## Sr7In3O2 in Cmmm, No. 65
r²SCAN results
cell volume: 685.2 Å³
number of formula units Z: 2